According to DFT-HSE06, L10 manganese aluminum (remark: doubtful) has a cell volume of 30.46 Å³ and a number of formula units Z of 1.

According to RPBE, HfSi₃O₈ [Cmmm] has a unit cell volume (Z = 2) of 225.3 Å³.

According to BLYP, Y3TlZnP4 [P-43m] has a unit-cell volume of 287.1 Å³ and a number of atoms in the cell of 9.

According to PBE+D3(BJ), MoPtSe₂Te₂ [P3m1] has a cell volume V of 133.4 Å³ and a number of formula units Z of 1.

According to DFT-r2SCAN, KAlF₄ (potassium aluminium tetrafluoride) [P-62m] has a volume of the conventional unit cell of 246.8 Å³ and a number of formula units Z of 3.

According to r2SCAN+rVV10, GaAgP₂S₆ [C2] has a unit cell volume (20 atoms) of 411.0 Å³ and a volume per atom of 20.55 Å³.

According to DFT-r2SCAN, GaMgLiP₂ [Fdd2] has a unit-cell volume of 761.6 Å³, a number of formula units Z of 8 and a volume per atom of 19.04 Å³.

At the r2SCAN+rVV10 level, Ca₅P₂ [C2/c] shows a unit cell volume (28 atoms) of 792.4 Å³.

At the DFT-HSE06 level, AuBa₂N [R3m] shows a conventional cell volume (hexagonal axes) of 341.2 Å³ and a number of atoms in the cell of 12.

According to DFT-PBEsol, InAuTi [F-43m] has a conventional cell volume (12 atoms) of 244.4 Å³.

At the DFT-r2SCAN level, Sc6NiSi3 [Amm2] shows a cell volume (Z = 2) of 381.4 Å³ and a volume per atom of 19.07 Å³.

At the GAM level, MoSe3 [Im-3] shows a conventional cell volume (32 atoms) of 742.3 Å³.

According to PET-MAD-S 1.6+D3(BJ) (machine-learned potential), Au₂K₆IBr₃ [C2] has a unit-cell volume of 874.7 Å³ and a number of formula units Z of 2.

According to DFT-r2SCAN, YMoB4 [Cmmm] has a volume of the unit cell of 254.2 Å³ and a number of formula units Z of 4.

According to PBE+D3(BJ), HfTeS₂ [P2₁/m] has a unit cell volume (8 atoms) of 175.6 Å³.

At the DFT-r2SCAN level, NiNbGe [I4/mmm] shows a unit cell volume of 171.0 Å³ and a number of atoms in the cell of 12.